GeSi5Sn2 [Cmm2] by PBEsol -> volume of the unit cell (16 atoms) 376.9 Å³
O7RhSr3Ti [I4mm] by r2SCAN -> cell volume V 311.0 Å³, number of atoms in the cell 24
Cs2H4Mg [C2/m] by r2SCAN -> volume of the unit cell 663.6 Å³, number of atoms in the cell 28
Tl2BaCd2Se4 [C2/m] by PBEsol -> conventional cell volume (Z = 2) 546.9 Å³, volume per atom 30.39 Å³
Hf2PtSi2 [Immm] by vdW-DF2 -> conventional cell volume 176.2 Å³, number of atoms in the cell 10
GeS4Se4Sn2Ti [C2] by PET-OMAD-S (machine-learned potential) -> cell volume V 645.1 Å³, number of formula units Z 2
Cu2HgSc3 [P4/mmm] by PBEsol -> cell volume V (6 atoms) 107.7 Å³, volume per atom 17.94 Å³
As4Sn3 [P-43m] by PBEsol -> volume of the conventional unit cell 190.0 Å³, number of atoms in the cell 7, volume per atom 27.14 Å³
TiAg3 [P4/nmm] by PBEsol -> unit cell volume (8 atoms) 133.0 Å³
As2Cd2Ge2P2PbSn [P1] by PET-OMAD-S (machine-learned potential) -> unit cell volume (Z = 1) 238.3 Å³, volume per atom 23.83 Å³
FK3Se [Pm-3m] by PBEsol -> volume of the unit cell (5 atoms) 130.6 Å³
AlMgY [P-62m] by PBEsol -> conventional cell volume (9 atoms) 208.1 Å³, volume per atom 23.13 Å³
bismuth sulfide bromide [Pnma] by r2SCAN+rVV10 -> cell volume V 349.6 Å³, number of formula units Z 4
CGe3Si4 [Amm2] by GFN1-xTB (tight binding) -> unit-cell volume (16 atoms) 323.0 Å³
SnTe4Zr [P3m1] by vdW-DF3-opt1 -> unit cell volume (Z = 1) 186.1 Å³
AgCu3Pd12 [P4/mmm] by r2SCAN -> cell volume V 231.2 Å³, number of atoms in the cell 16
Ba2O9Sn3Sr [P4/mmm] by MACE-MPA-0 (machine-learned potential) -> volume of the unit cell 215.8 Å³, number of formula units Z 1
beta-cristobalite aluminum orthophosphate by OFR2 -> conventional cell volume (Z = 4) 423.3 Å³
WPt3Zn2 [P4/mmm] by r2SCAN -> unit-cell volume (6 atoms) 87.42 Å³
Fe4NiPd3 [I4/mmm] by SevenNet-l3i5 (machine-learned potential) -> conventional cell volume 214.0 Å³, number of formula units Z 2
Ge8S3Se5 [C2/m] by PW91 -> unit cell volume 717.4 Å³, number of formula units Z 2
CHf2N4 [P-3m1] by MACE-MPA-0 (machine-learned potential) -> cell volume (7 atoms) 85.71 Å³
FrSr2F5 [I4/mmm] by PBEsol -> cell volume V 323.5 Å³, number of atoms in the cell 16, volume per atom 20.22 Å³
Ba2InBi5 [I4mm] by HSE06 -> unit cell volume (16 atoms) 546.0 Å³